First-principles data

Formula; Symmetry; Case; Theory; Remark; Result
magnesium scandium sulfide thiospinel; -; Co-for-Mg substitution; r²SCAN with HSE06 band edges; -; "number of singly occupied orbitals in the +1 charge state 4; number of singly occupied orbitals in the 0 charge state 3; number of singly occupied orbitals in the -1 charge state 2"
CdSiSb2; I-42d, No. 122; Si vacancy; r²SCAN+rVV10 with HSE06 band edges; further charges may be stable; "number of singly occupied orbitals in the 0 charge state 0.00; number of singly occupied orbitals in the -2 charge state 0.00; number of singly occupied orbitals in the -3 charge state 1"
NaCl-type barium monoxide; -; O vacancy; r²SCAN with HSE06 band edges; further charges may be stable; "number of singly occupied orbitals in the +2 charge state 0.00; number of singly occupied orbitals in the +1 charge state 1"
GeTa2O6; Cc, No. 9; O vacancy, 4a site at (0.42, 0.42, 0.08); r²SCAN with HSE06 band edges; -; "number of singly occupied orbitals in the +2 charge state 0.00; number of singly occupied orbitals in the +1 charge state 1; number of singly occupied orbitals in the 0 charge state 0.00"
CuInSiS4; I-4, No. 82; Mg-for-Cu substitution; r²SCAN with HSE06 band edges; -; "number of singly occupied orbitals in the +1 charge state 0.00; number of singly occupied orbitals in the 0 charge state 1; number of singly occupied orbitals in the -1 charge state 0.00"
BiTa7O19; P-6c2, No. 188; Ti-for-Ta substitution, 12l Wyckoff site, x = 0.03, y = 0.33, z = 0.16; r²SCAN with HSE06 band edges; -; "number of singly occupied orbitals in the +3 charge state 0.00; number of singly occupied orbitals in the +2 charge state 1; number of singly occupied orbitals in the +1 charge state 0.00; number of singly occupied orbitals in the 0 charge state 1; number of singly occupied orbitals in the -1 charge state 0.00"
dithorium oxide phosphate; Cmce, No. 64; N-for-O substitution, Wyckoff position 16g (0.17, 0.18, 0.42); r²SCAN with HSE06 band edges; -; "number of singly occupied orbitals in the +3 charge state 0.00; number of singly occupied orbitals in the +2 charge state 1; number of singly occupied orbitals in the +1 charge state 0.00; number of singly occupied orbitals in the 0 charge state 1; number of singly occupied orbitals in the -1 charge state 0.00"
CdAl4As4Se; R3m, No. 160; Li-for-Cd substitution; r²SCAN with HSE06 band edges; further charges may be stable; "number of singly occupied orbitals in the 0 charge state 1; number of singly occupied orbitals in the -1 charge state 0.00"
cristobalite-type boron arsenate; I-4, No. 82; C-for-O substitution; r²SCAN with HSE06 band edges; further charges may be stable; "number of singly occupied orbitals in the +4 charge state 0.00; number of singly occupied orbitals in the +2 charge state 0.00; number of singly occupied orbitals in the +1 charge state 1; number of singly occupied orbitals in the 0 charge state 0.00; number of singly occupied orbitals in the -2 charge state 0.00"
ordered Hf0.75Ti0.25O2; I-42m, No. 121; O vacancy, Wyck. 8i, x/a = 0.21, y/b = 0.21, z/c = 0.16; r²SCAN with HSE06 band edges; -; "number of singly occupied orbitals in the +2 charge state 0.00; number of singly occupied orbitals in the 0 charge state 0.00; number of singly occupied orbitals in the -1 charge state 1"
lithium niobate-type magnesium metatitanate; -; Li-for-Mg substitution; r²SCAN with HSE06 band edges; -; "number of singly occupied orbitals in the +3 charge state 0.00; number of singly occupied orbitals in the +2 charge state 1; number of singly occupied orbitals in the +1 charge state 0.00; number of singly occupied orbitals in the 0 charge state 1; number of singly occupied orbitals in the -1 charge state 0.00"
BaPd(SO4)2; C2/m, No. 12; Ba vacancy; r²SCAN with HSE06 band edges; further charges may be stable; "number of singly occupied orbitals in the -1 charge state 1; number of singly occupied orbitals in the -2 charge state 0.00"